DFT results

orthorhombic calcium zinc oxide CaZnO2 (#62) was studied in r2SCAN meta-GGA, where its mean on-site force constant Φii of Ca equals 138 N/m, its mean on-site force constant Φii of Zn equals 167 N/m and its mean on-site force constant Φii of O equals 154 N/m.
Within r²SCAN+U, hexagonal barium iron oxide BaFe4O7 (#176) (at 300 K) is found to have a frequency ω at which the normalized cumulative κL of 100 nm grains reaches 50% of 73 1/cm and a frequency ω at which the normalized cumulative κL of 100 nm grains reaches 90% of 266 1/cm.
Free holes in monoclinic lanthanum yttrium oxide La11Y5O24 (#5) was studied in HSE06+SOC, where its Seebeck coefficient at 900 K and a carrier concentration of 1e+18 cm⁻³ equals 775 uV/K, its Seebeck coefficient at 900 K and a carrier concentration of 1e+19 cm⁻³ equals 577 uV/K, its Seebeck coefficient at 900 K and a carrier concentration of 1e+20 cm⁻³ equals 380 uV/K and its Seebeck coefficient at 900 K and a carrier concentration of 1e+21 cm⁻³ equals 193 uV/K.
Within r²SCAN+rVV10, monoclinic AgAuBr2Cl2 (#15) is found to have an effective hole mass along a direction tilted 9° from the c axis of 1.3 mₑ, a hole effective mass mh* at 9° from the (100) normal of 6.5 mₑ and a b-axis hole effective mass of 12 mₑ.